First-principles data

Q: What does DFT-LDA give for SnHgS2 (R-3m, rhombohedral)?
A: The unit cell volume (hexagonal axes) is 257.0 Å³ and the number of formula units Z is 3.

Task: estimate the r2SCAN meta-GGA result for BaAgBi (P63/mmc, hexagonal).
Answer: conventional cell volume (6 atoms) 201.0 Å³ and volume per atom 33.51 Å³